When copper(I) vanadate [C2/c] is calculated with r2SCAN, the Fröhlich electron–LO-phonon coupling constant α for the conduction band is 0.94, the electron Fröhlich polaron binding energy E_pol is 34.3 meV, the Fröhlich coupling constant for holes is 0.97, the large-polaron binding energy Ep (holes) is 35.3 meV and the Fröhlich polaron mass for holes is 1.689 m0.

We ran r2SCAN on Ti2CaO5 [Pmmn] and found that its Fröhlich electron–LO-phonon coupling constant α for the conduction band is 2.79, its electron Fröhlich polaron binding energy E_pol is 224.6 meV, its electron large-polaron effective mass is 2.743 m0, its ε∞ (polaron model input) is 3.98, its static dielectric constant ε0 in the Fröhlich polaron model is 11.8 and its mean longitudinal optical phonon energy ħω_LO is 79 meV.